DFT results

According to mBEEF, the (110) AlFeCrHf surface in F-43m, cubic (6.5-Å-thick slab) (remark: doubtful) has a largest spin moment on one atom of 3.567 μB.

According to isotropic Eliashberg theory in r2SCAN, Ti4ScN5 in I4/m, tetragonal (spin-orbit: if heavy) has a superconducting temperature by isotropic Eliashberg theory of 9.7 K.

According to r²SCAN, TaAlMg2O6 in R3, rhombohedral (using the Mg2ScTaO6 cell parameters) has a bulk modulus of 120 GPa.

At the r²SCAN level, Ta3O2 in Aem2, orthorhombic shows an interband ε2 (3 eV) of 14 and an interband ε2 (5 eV) of 6.9.

According to HSE06, Cu2AuIr in R3m, rhombohedral has a volume of 14.0 Å³ per atom.

According to r2SCAN+rVV10, Ta4CrTe4 in Pbam, orthorhombic has a mean Bader charge (Cr) of -0.54 e, a mean Bader charge (Ta) of 0.89 e and a mean Bader charge (Te) of -0.76 e.

At the r2SCAN+rVV10 level, VIr3(110) [Pm-3m] deposited on IrO2(100) [P42/mnm] shows a work of separation of 3.69 J/m², a shortest distance across of 1.80 Å and a contact potential of -1.85 eV.

According to r2SCAN+rVV10, C14H24N6Rb2 in P-1, triclinic has a hole mass (at 12° from the normal to the ab plane) of 1.1 m_e and a hole mass (at 8° from a) of 3.3 m_e.

At the PBEsol level, AlBP2 in R3m, rhombohedral shows a computed band gap of 0.35 eV.

At the r2SCAN+U level, MgFeGa4O8 in Cm (remark: without LO-TO splitting) shows a top optical phonon of 704 cm⁻¹.

According to PET-OMAD-S (machine-learned potential), SrAuAs in P-6m2 (-2.4% biaxial strain in the (0001) plane) has a volume of 23.6 Å³ per atom.

At the r2SCAN+rVV10 level, CuCe2CsS4 in Cmcm, orthorhombic shows an energy above hull of 0.0 meV/atom, a cohesive energy of 5.14 eV/atom and a density of 4.79 g/cm³.